DFT results

At the r2SCAN meta-GGA level, the Ca₂Ir₅B₄(1 1 1) surface (Fmmm) (outermost layer Ir, subsurface Ca and, on the other side, outermost layer Ca, subsurface B) shows a γ_avg of 2.16 J m⁻² and an average isotropic surface stress (positive = tensile) of 1.2 N/m.

In the lab, LiLuF4 (I41/a) shows a thermal conductivity of 6 W/(m K) (scheelite, 300 K). At the r2SCAN meta-GGA level, LuLF (I4₁/a) (T/K = 300) shows a phonon thermal conductivity (κph) of 5.3 W/m-K, an isotope-pure lattice thermal conductivity (LTC) of 5.3 W/m-K, a lattice thermal conductivity at a grain size of 100 nm of 3.5 W/m-K, a phononic thermal diffusivity of 1.8 mm²/s, a constant-volume volumetric heat capacity ρc_v of 3.02 MJ/(m³ K) and a heat-capacity-weighted anharmonic phonon linewidth as a percentage of frequency of 2.3.